Computed values

Crystal & Space group & Theory & Remark & Top optical phonon [cm-1] \\
\hline
K2Mn(SeO4)2·2H2O & P-1, triclinic & r²SCAN+U & without LO-TO splitting & 3554 \\